Formula & Symmetry & Theory & Result \\
\hline
tetragonal Ca2Ni4AlSi3 & P-4m2, tetragonal & r2SCAN meta-GGA & mean Bader basin volume (Ca) 12.4 Å³; mean Bader basin volume (Ni) 17.1 Å³; mean Bader basin volume (Al) 8.1 Å³; mean Bader basin volume (Si) 17.1 Å³ \\
tetragonal LaCu9Al2 & I4_1/amd, tetragonal & r2SCAN meta-GGA & mean Bader basin volume (La) 20.7 Å³; mean Bader basin volume (Cu) 14.8 Å³; mean Bader basin volume (Al) 7.8 Å³ \\
Bi3ScCr2O12 & C2/c & r2SCAN meta-GGA & mean Bader basin volume (Bi) 18.0 Å³; mean Bader basin volume (Sc) 8.8 Å³; mean Bader basin volume (Cr) 6.9 Å³; mean Bader basin volume (O) 14.3 Å³ \\
monoclinic NaMn3Br8 & C2/m, monoclinic & r2SCAN+U+rVV10 & mean Bader basin volume (Na) 8.5 Å³; mean Bader basin volume (Mn) 11.9 Å³; mean Bader basin volume (Br) 34.8 Å³ \\
Rb2AgVTe4 & Fddd & r2SCAN+rVV10 & mean Bader basin volume (Rb) 29.4 Å³; mean Bader basin volume (Ag) 24.0 Å³; mean Bader basin volume (V) 12.6 Å³; mean Bader basin volume (Te) 47.5 Å³ \\
monoclinic Fe(SeO3)2 & P2_1/c, monoclinic & r2SCAN+U & mean Bader basin volume (Fe) 6.9 Å³; mean Bader basin volume (Se) 15.9 Å³; mean Bader basin volume (O) 15.5 Å³ \\
Sc5Sb2Te2 & Cmce & r2SCAN meta-GGA & mean Bader basin volume (Sc) 13.1 Å³; mean Bader basin volume (Sb) 35.1 Å³; mean Bader basin volume (Te) 39.1 Å³ \\
monoclinic La2RhGa & P2_1/m, monoclinic & r2SCAN meta-GGA & mean Bader basin volume (La) 25.2 Å³; mean Bader basin volume (Rh) 27.3 Å³; mean Bader basin volume (Ga) 27.2 Å³ \\
Fr2NaMoI6 & Fm-3m & r2SCAN+U+rVV10 & mean Bader basin volume (Fr) 45.6 Å³; mean Bader basin volume (Na) 9.6 Å³; mean Bader basin volume (Mo) 16.8 Å³; mean Bader basin volume (I) 49.6 Å³ \\
trigonal Sr3P2O2S6 & P-3m1, trigonal & r2SCAN meta-GGA & mean Bader basin volume (Sr) 19.5 Å³; mean Bader basin volume (P) 7.5 Å³; mean Bader basin volume (O) 19.8 Å³; mean Bader basin volume (S) 30.2 Å³ \\
orthorhombic C12H24Si3 & Fdd2, orthorhombic & r2SCAN+rVV10 & mean Bader basin volume (Si) 4.4 Å³; mean Bader basin volume (C) 16.6 Å³; mean Bader basin volume (H) 7.4 Å³ \\
tetragonal gadolinium fluorosulfide & P4/nmm, tetragonal & r2SCAN meta-GGA & mean Bader basin volume (Gd) 14.8 Å³; mean Bader basin volume (S) 24.1 Å³; mean Bader basin volume (F) 11.5 Å³ \\
monoclinic Ge4SiS6 & Cc, monoclinic & r2SCAN+rVV10 & mean Bader basin volume (Ge) 21.2 Å³; mean Bader basin volume (Si) 5.6 Å³; mean Bader basin volume (S) 28.3 Å³ \\
cubic Ti3NiGa2C & Fd-3m, cubic & r2SCAN meta-GGA & mean Bader basin volume (Ti) 10.1 Å³; mean Bader basin volume (Ni) 15.1 Å³; mean Bader basin volume (Ga) 16.1 Å³; mean Bader basin volume (C) 13.9 Å³ \\
C8H8Ag2N6O7S & Cc & r2SCAN+rVV10 & mean Bader basin volume (Ag) 20.6 Å³; mean Bader basin volume (C) 9.2 Å³; mean Bader basin volume (O) 15.7 Å³; mean Bader basin volume (N) 10.6 Å³; mean Bader basin volume (H) 4.7 Å³; mean Bader basin volume (S) 23.7 Å³ \\
rhombohedral YNi3Al9 & R32, rhombohedral & r2SCAN meta-GGA & mean Bader basin volume (Y) 15.3 Å³; mean Bader basin volume (Ni) 29.5 Å³; mean Bader basin volume (Al) 11.1 Å³ \\